Task: estimate the r2SCAN+SOC result for holes in Hg2ZnS3 in P3m1 (remark: The undoped crystal's own electrons and holes change the coefficient by 10 μV/K or more up to 10¹⁹ per cm³ at 600 K and up to 10¹⁹ at 900 K, and the second set's often at heavier doping and lower temperature too. Those values, of which some even have their sign reversed, hang on the gap, and on giving electrons and holes the same relaxation time. r2SCAN usually makes a gap too narrow. HSE06 gives these bands a gap of 0.97 eV).
Answer: Seebeck coefficient at 300 K (doping 1e+18 per cm³) 552 μV/K, Seebeck coefficient at 300 K (doping 1e+19 per cm³) 356 μV/K, Seebeck coefficient at 300 K (doping 1e+20 per cm³) 171 μV/K and Seebeck coefficient at 300 K (doping 1e+21 per cm³) 40 μV/K

Task: estimate the HSE06+SOC result for electron carriers in La3ScO6 in R-3.
Answer: Seebeck coefficient at 300 K (doping 1e+18 per cm³) -439 μV/K, Seebeck coefficient at 300 K (doping 1e+19 per cm³) -249 μV/K, Seebeck coefficient at 300 K (doping 1e+20 per cm³) -129 μV/K and Seebeck coefficient at 300 K (doping 1e+21 per cm³) -113 μV/K